Rb₂PO₃F (Pnma)
functional: the Bethe-Salpeter equation for an X-ray absorption spectrum (on r2SCAN's bands)
Bethe–Salpeter O 1s photoabsorption cross section at the lowest-energy peak: 2.45 Mb

K₅(O₂)Br₃ (P4/mmm)
functional: the Bethe-Salpeter equation for an X-ray absorption spectrum (on r2SCAN's bands)
Bethe–Salpeter O 1s photoabsorption cross section at the lowest-energy peak: 5.45 Mb